Calculations on TiMoVC2 (titanium molybdenum vanadium carbide) (space group R3m) with PET-OMat-S (machine-learned potential) yield a unit cell volume (hexagonal axes, 15 atoms) of 168.3 Å³ and a volume per atom of 11.22 Å³.

With DFT (r2SCAN), we obtain for K3Ta3V2O14 (potassium tantalum vanadium oxide) (space group P31m) a cell volume V of 305.4 Å³ and a number of atoms in the cell of 22.